Computed values

According to PBEsol, Al3PtY4 (Pmm2) has a cell volume V of 186.7 Å³ and a number of atoms in the cell of 8.
At the PBEsol level, Ga3In2N4Sb (Imm2) shows a cell volume V (20 atoms) of 328.8 Å³.
According to MACE-MPA-0 (machine-learned potential), Ga2InTe2 (Cm) has a cell volume V of 277.1 Å³ and a number of atoms in the cell of 10.
According to PBEsol, Ni3PdPt4Si4 (I-42m) has a cell volume V (Z = 2) of 312.0 Å³.